First-principles data

r2SCAN+rVV10 run on Mn1 P2 Rb2 S6 (space group P21/c) finished: energy above hull (E_hull) = 0.0 meV per atom, atomisation energy per atom = 3.73 eV per atom, theoretical density = 2.87 g/cm3
r2SCAN+U run on F7 K3 U1 (space group I41/a) finished: energy above hull (E_hull) = 20 meV per atom, theoretical density = 4.22 g/cm3; vs experiment: F7 K3 U1 (α, cubic, Fm-3m): density = 4.12 g/cm³ (X-ray diffraction)
r2SCAN meta-GGA run on F6 Hg3 Se2 Zr1 (space group P-3m1) finished: energy above hull (E_hull) = 0.0 meV per atom, atomisation energy per atom = 3.74 eV per atom, theoretical density = 6.87 g/cm3, ΔEf with SOC = -2.291 eV per atom
r2SCAN+U run on Cr1 Mg1 O3 (space group Pnma) finished: energy above hull (E_hull) = 118 meV per atom, theoretical density = 4.45 g/cm3
r2SCAN+rVV10 run on C12H8FN2O2V (space group P-1) finished: energy above hull (E_hull) = 202 meV per atom, atomisation energy per atom = 5.49 eV per atom, theoretical density = 1.84 g/cm3
r2SCAN+rVV10 run on Ba1 Br3 Rb1 (space group Pnma) finished: energy above hull (E_hull) = 20 meV per atom, atomisation energy per atom = 3.81 eV per atom, theoretical density = 4.13 g/cm3
r2SCAN meta-GGA run on Cu6ZnFe2Sn3S12 (space group I-4) finished: energy above hull (E_hull) = 17 meV per atom, atomisation energy per atom = 3.81 eV per atom, theoretical density = 4.54 g/cm3, ΔEf with SOC = -0.504 eV per atom
r2SCAN+U run on CaMn2(P2O7)2 (space group P1) finished: energy above hull (E_hull) = 49 meV per atom, theoretical density = 3.04 g/cm3
r2SCAN meta-GGA run on B2 Er5 F9 O6 (space group C2/c) (remark: 4f levels left out) finished: energy above hull (E_hull) = 15 meV per atom, theoretical density = 7.69 g/cm3
r2SCAN meta-GGA run on O6 Pu1 Se2 (space group P21/c) finished: energy above hull (E_hull) = 0.0 meV per atom, atomisation energy per atom = 4.54 eV per atom, theoretical density = 6.27 g/cm3, ΔEf with SOC = -1.739 eV per atom
r2SCAN+U run on MnPO4 (space group C2/c) finished: energy above hull (E_hull) = 0.0 meV per atom, theoretical density = 3.76 g/cm3; vs experiment: MnPO4 (purpurite, Pnma): density = 3.4 g/cm³
r2SCAN+rVV10 run on C11H10N2O3 (space group P-1) finished: energy above hull (E_hull) = 397 meV per atom, atomisation energy per atom = 4.92 eV per atom, theoretical density = 1.52 g/cm3
r2SCAN meta-GGA run on C2 K1 O6 Sb1 (space group C2/c) finished: energy above hull (E_hull) = 28 meV per atom, atomisation energy per atom = 5.10 eV per atom, theoretical density = 3.09 g/cm3, ΔEf with SOC = -1.524 eV per atom
r2SCAN meta-GGA run on N4 Na2 P1 Ta1 (space group I-4) finished: energy above hull (E_hull) = 35 meV per atom, atomisation energy per atom = 5.01 eV per atom, theoretical density = 4.82 g/cm3, ΔEf with SOC = -0.925 eV per atom
r2SCAN+rVV10 run on Cl6 Na2 Sb1 Tl1 (space group R3) finished: energy above hull (E_hull) = 40 meV per atom, atomisation energy per atom = 3.04 eV per atom, theoretical density = 3.49 g/cm3, ΔEf with SOC = -1.489 eV per atom
r2SCAN+rVV10 run on C10H16Br3HgN (space group P-1) finished: energy above hull (E_hull) = 112 meV per atom, atomisation energy per atom = 4.20 eV per atom, theoretical density = 2.77 g/cm3, ΔEf with SOC = -0.181 eV per atom
r2SCAN+rVV10 run on NiC8H12S4 (space group P-1) finished: energy above hull (E_hull) = 99 meV per atom, atomisation energy per atom = 4.39 eV per atom, theoretical density = 1.81 g/cm3
r2SCAN+rVV10 run on Be1 K2 Mg1 P2 (space group Ibam) finished: energy above hull (E_hull) = 78 meV per atom, atomisation energy per atom = 3.06 eV per atom, theoretical density = 2.20 g/cm3
r2SCAN meta-GGA run on Ag2Co2NpS6 (space group C2/m) finished: energy above hull (E_hull) = 89 meV per atom, atomisation energy per atom = 4.11 eV per atom, theoretical density = 6.35 g/cm3, ΔEf with SOC = -0.717 eV per atom
r2SCAN+rVV10 run on Ra1 Te2 (space group I4/mcm) finished: energy above hull (E_hull) = 9 meV per atom, atomisation energy per atom = 3.58 eV per atom, theoretical density = 6.45 g/cm3, ΔEf with SOC = -1.349 eV per atom
r2SCAN meta-GGA run on Ca1 F4 Tl2 (space group I4/mmm) finished: energy above hull (E_hull) = 61 meV per atom, atomisation energy per atom = 4.23 eV per atom, theoretical density = 6.47 g/cm3, ΔEf with SOC = -2.778 eV per atom
r2SCAN meta-GGA run on AgPd(SO4)2 (space group C2/m) finished: energy above hull (E_hull) = 0.0 meV per atom, atomisation energy per atom = 4.01 eV per atom, theoretical density = 4.37 g/cm3
r2SCAN+rVV10 run on Ba1 Ca1 Hg1 Sb2 (space group Cmc21) finished: energy above hull (E_hull) = 0.0 meV per atom, atomisation energy per atom = 3.16 eV per atom, theoretical density = 6.34 g/cm3, ΔEf with SOC = -1.020 eV per atom
r2SCAN meta-GGA run on Ag2Sc2SnS6 (space group C2/m) finished: energy above hull (E_hull) = 34 meV per atom, atomisation energy per atom = 4.31 eV per atom, theoretical density = 4.35 g/cm3, ΔEf with SOC = -1.144 eV per atom